Simulation summary

Q: What does DFT-r2SCAN give for GaCuSiSe<sub>4</sub> (space group I-4, #82)?
A: The refractive index for light polarized perpendicular to the c axis is 2.722 and the n<sub>c</sub> is 2.750.

Task: estimate the DFT-r2SCAN result for La3Zn3Ge2SbO14 (space group P321).
Answer: refractive index for light polarized perpendicular to the c axis 1.927 and n<sub>c</sub> 1.939